Computed values

Q: What does PBE+D3 give for SnIn2GeO6 (R3)?
A: The cell volume V (hexagonal axes, 30 atoms) is 399.1 Å³.

Task: estimate the revTPSS result for TiMo (P4/mmm).
Answer: unit cell volume (Z = 1) 31.94 Å³

Task: estimate the MACE-MPA-0 (machine-learned potential) result for WRu2Ni2 (Fmm2).
Answer: volume of the conventional unit cell (Z = 4) 266.6 Å³

Q: What does r2SCAN meta-GGA give for Pt5PbP (P4/mmm)?
A: The conventional cell volume is 115.2 Å³, the number of formula units Z is 1 and the volume per atom is 16.45 Å³.